Simulation summary

Crystal; Space group; Method; Result
In2SeS; R3m; LDA; "cell volume (hexagonal axes, 12 atoms) 315.3 Å³; volume per atom 26.28 Å³"
TiRu3Al2; P-3m1; r2SCAN; "cell volume 81.78 Å³; number of atoms in the cell 6"
Ti2VMoN2; Imm2; r2SCAN; cell volume (Z = 2) 143.1 Å³
ε-gallium(II) selenide; -; PET-OMat-S+D3(BJ) (machine-learned potential); "cell volume (8 atoms) 195.8 Å³; volume per atom 24.48 Å³"
PbTiO2S; P4/mmm; PBEsol; cell volume (5 atoms) 75.58 Å³
bismuth; Im-3m; LDA; cell volume (2 atoms) 58.77 Å³
Hf2SSe2Te; P3m1; rev-vdW-DF2; "cell volume 151.5 Å³; number of formula units Z 1"
RuNiSi2; P4/mmm; PBEsol; "cell volume 46.73 Å³; number of atoms in the cell 4; volume per atom 11.68 Å³"